Li3SbO4 (P2/c) | DFT-r2SCAN | magnetic moment: 0.00 μB/atom
Sn2Mn2Y (No. 139) | SCAN (remark: not the ground state) | magnetic moment: 1.57 μB/atom
ZrRhZnIn (F-43m), Ta substituting for Zr, 1 in 8 | r²SCAN+SOC | density of electronic states g(E) within roughly 0.4 eV on either side of the Fermi level: 0.291 states/eV per atom
HgRb2Cs2Sb2 (No. 166) | PET-MAD-S 1.6 (machine-learned potential) | lowest zone-center optical phonon frequency (negative if imaginary): 15.16 cm^-1
columbite-type nickel niobate | PBE+D3 (remark: D3 may have made this false; in its own antiferromagnetic order) | magnetic moment: 0.00 μB/atom
Sn2AgTe3 (No. 71) | DFT-r2SCAN | formation energy per atom: -0.20 eV atom⁻¹
HgTlKCl4 (No. 11) | r²SCAN+rVV10 | nearest-neighbour Hg–Cl distance: 2.46 Å | nearest-neighbour Tl–Cl distance: 3.13 Å | nearest-neighbour K–Cl distance: 3.16 Å
cesium tetratellurite (No. 122) | DFT-HSE06 | magnetic moment: 0.00 μB/atom
ordered AlSb0.125As0.875 (No. 216), antimony 3d core state, reference: antimony, in space group 166 | DFT-r2SCAN | EB referred to the valence-band maximum (VBM): 526.86 eV | chemical shift of the core level: -1.34 eV | initial-state component of the XPS chemical shift: -2.04 eV | BE shift due to core-hole screening: 0.70 eV
MnCo2NiGa4 (R-3m) | DFT-r2SCAN | Vzz(Mn): -0.64 ×10²¹ V/m² | asymmetry parameter η of the Mn EFG tensor: 0.00 | magnitude of the Mn quadrupole coupling constant: 5.08 MHz | highest NQR transition frequency for Mn: 1.52 MHz | Vzz(Co): 0.64 ×10²¹ V/m² | asymmetry parameter η of the Co EFG tensor: 0.00
BiSn3Zn4Ba2 (No. 115) | DFT-r2SCAN | number of 5p electrons per barium atom in filled states: 6.0 | barycentre of the filled part of the Ba 5p band referenced to the Fermi energy: -14.08 eV | number of 3d electrons per zinc atom in filled states: 10 | barycentre of the filled part of the Zn 3d band referenced to the Fermi energy: -7.65 eV | number of 5s electrons per tin atom in filled states: 1.7 | barycentre of the filled part of the Sn 5s band referenced to the Fermi energy: -7.41 eV
ordered TiGe0.125Si0.875 (No. 2), neutral Ge monovacancy (VGe), Ge-rich regime | DFT-r2SCAN | formation energy: 2.47 eV